## ordered Rb0.5K0.5NH2 (Pm, #6)
r2SCAN+rVV10 results
hole density of states mass: 3.2 m_e
effective density of valence states at 300 K: 1.4e+20 per cm³
distance to the next valence band: 0.23 eV

## MnNp2Cl8 (C2/m, #12)
r2SCAN+U+rVV10 results
hole density of states mass: 13 m_e
effective density of valence states at 300 K: 1.1e+21 per cm³
distance to the next valence band of its spin: 0.00 eV